Simulation summary

compound & space group & system & theory & remark & result \\
\hline
Ba$_{3}$PbTa$_{2}$O$_{9}$ & #194 & - & r2SCAN & doubtful & electron effective mass m* 1.31 m0 \\
Zr3Pt3Sb4 & I-43d & - & the learned potential PET-MAD (at r²SCAN's structures) & - & ML-potential formation energy E$_{form}$ -0.902 eV/atom; energy in excess of the mixture or the other attempt from a machine-learned interatomic potential 19 meV/atom; ML-potential pressure P at the DFT lattice parameters -0.3 GPa \\
NiZrF6 & Fm-3m & - & r2SCAN & - & density 3.43 g/cm3; energy relative to competing phases 25 meV/atom; E$_{coh}$ per atom 5.30 eV/atom \\
SrMg2N2 & P-3m1 & +1.6% biaxial strain in the (0001) plane & LDA & - & reciprocal of the direction-averaged inverse hole effective mass 0.433 m0; elastic strain energy 4.904 meV/atom; average in-plane normal stress (+ tensile, − compressive) 3.535 GPa \\
RbLi2Br3 & Cmc21 & - & r2SCAN & - & density 3.00 g/cm3; energy relative to competing phases 19 meV/atom; E$_{coh}$ per atom 3.13 eV/atom \\
B2 MgAu & #221 & - & vdW-DF-cx & - & electronic DOS in a window of about ±0.2 eV centered on the Fermi energy 0.273 states/eV per atom; mean magnitude of the group velocity on the Fermi surface 13.06 10⁵ m/s; Drude plasma energy ħω_p averaged over directions 8.793 eV; (ρλ)_avg over directions 8.800 10⁻¹⁶ Ω m² \\
LiCo$_{2}$CrO$_{4}$ & #1 & - & r²SCAN+U & - & calculated direct gap E$_{g}$^dir 2.80 eV \\
YHf3S6 & C2/m & - & r2SCAN & - & transparency bandwidth above the lowest plasmon energy 0.00 eV; bandwidth of hyperbolic dispersion 0.77 eV; CIELAB chroma C*$_{ab}$ 15; CIELAB L* 49; redness (a*) 12; CIELAB b* -9 \\
RaNiIO$_{6}$ & #149 & - & r2SCAN & - & density 6.17 g/cm3; energy relative to competing phases -30 meV/atom; E$_{coh}$ per atom 3.98 eV/atom \\
NaCuO & #139 & - & r2SCAN & - & density 3.81 g/cm3; energy relative to competing phases -50 meV/atom; E$_{coh}$ per atom 3.71 eV/atom \\
LiGaC & F-43m & - & WC & - & reciprocal of the direction-averaged inverse hole effective mass 0.259 m0 \\
LiLaO$_{2}$ & #129 & - & r²SCAN+rVV10 & - & calculated direct gap E$_{g}$^dir 2.66 eV \\